Calculated properties

YF₃ (yttrium fluoride) [P31c, no. 159]
functional: r2SCAN0
E_f: -4.6 eV atom⁻¹
experiment: YF3 (Pnma): formation enthalpy = -1718.8 kJ/mol (298 K)

KCrTe2 [R-3m]
functional: r²SCAN
E_f: -0.8 eV atom⁻¹

Pd₂Si (palladium silicide) [Fm3̄m, no. 225]
functional: MACE-MPA-0 (machine-learned potential)
E_f: -0.6 eV atom⁻¹
experiment: Pd2Si (P-62m): formation enthalpy = -240 kJ/mol, or -0.828 eV/atom (298 K)

YCuOS [Cmme, no. 67]
functional: r2SCAN+D4
E_f: -2.2 eV atom⁻¹

ZnGeF6 [R-3]
functional: r²SCAN
E_f: -2.7 eV atom⁻¹

Sr₂ZnF₆ [Cmce, no. 64]
functional: r²SCAN
E_f: -3.6 eV atom⁻¹

RbNaBe2As2 [P-3m1]
functional: r²SCAN
E_f: -0.5 eV atom⁻¹

alpha-ThSi2-type lanthanum disilicide
functional: r²SCAN
remark: doubtful: it includes the strain energy of another functional's geometry
E_f: -0.7 eV atom⁻¹
experiment: formation enthalpy = -44.4 kcal/mol, or -0.642 eV/atom (298 K)

Li₃Fe₅O₉ [P2₁, no. 4]
functional: r²SCAN
E_f: -1.8 eV atom⁻¹

Th₂SnO₂ [I4/mmm, no. 139]
functional: GGA-PBEsol
E_f: -2.6 eV atom⁻¹

ilmenite-type lithium tantalate
functional: r²SCAN
E_f: -2.9 eV atom⁻¹
experiment: LiTaO3 (hexagonal, R3c): formation enthalpy = -1419.2 kJ/mol, or -2.9418 eV/atom (298 K)

LiMgVO₄ [I2₁2₁2₁, no. 24]
functional: r²SCAN
E_f: -2.7 eV atom⁻¹

CuGaCl₄ [P4̄2c, no. 112]
functional: r2SCAN+rVV10
E_f: -1.2 eV atom⁻¹

α-cristobalite silica
functional: DFT-LDA
E_f: -3.1 eV atom⁻¹
experiment: formation enthalpy = -909.5 kJ/mol (α-cristobalite, 298 K)

Ba₂SrTi₃O₉ [Pm, no. 6]
functional: MACE-MPA-0 (machine-learned potential)
E_f: -3.3 eV atom⁻¹

GdNb₂Mo₃H₄ [P4/mmm, no. 123]
functional: r²SCAN
E_f: -0.3 eV atom⁻¹

Cs5Au3Sn2 [P-4]
functional: r²SCAN
E_f: -0.3 eV atom⁻¹

RbZnP [P6₃/mmc, no. 194]
functional: HSEsol
E_f: -0.5 eV atom⁻¹

TaWMoAl [F-43m]
functional: GGA-PBEsol
E_f: 0.1 eV atom⁻¹

ReAlSi [I4mm, no. 107]
functional: r2SCAN+rVV10
E_f: -0.5 eV atom⁻¹

KZr₂TaS₆ [P3̄1m, no. 162]
functional: r2SCAN+rVV10
E_f: -1.6 eV atom⁻¹

ferroelectric RbH2PO4 [Fdd2]
functional: r2SCAN+rVV10
E_f: -2.0 eV atom⁻¹
experiment: RbH2PO4 (I-42d): formation enthalpy = -1569.7 kJ/mol (298 K)

ScZrH3 [P4/nmm]
functional: r²SCAN
E_f: -0.6 eV atom⁻¹

BeBCN₃ [P2₁, no. 4]
functional: r²SCAN
E_f: -0.8 eV atom⁻¹

ReOs [Pmma]
functional: r²SCAN
E_f: -0.1 eV atom⁻¹

W₂MoMnB₄ [Pmm2, no. 25]
functional: r²SCAN
E_f: -0.4 eV atom⁻¹

SnIn₂ [Fm3̄m, no. 225]
functional: DFT-LDA
E_f: 0.1 eV atom⁻¹

Na₃Bi₂(PO₄)₃ [P6₃/m, no. 176]
functional: HSEsol
E_f: -2.1 eV atom⁻¹

SrIn₄I₆ [P4/mnc, no. 128]
functional: r2SCAN+rVV10
E_f: -0.9 eV atom⁻¹

Mn₂ClF₃ [Imm2, no. 44]
functional: r2SCAN+U
E_f: -2.5 eV atom⁻¹

LiYCuZn [P4/nmm, no. 129]
functional: r²SCAN
E_f: -0.1 eV atom⁻¹

FeI₂ (iron(II) iodide) [Pnnm, no. 58]
functional: r²SCAN
E_f: -0.3 eV atom⁻¹
experiment: FeI2 (P-3m1): formation enthalpy = -105 kJ/mol (298 K)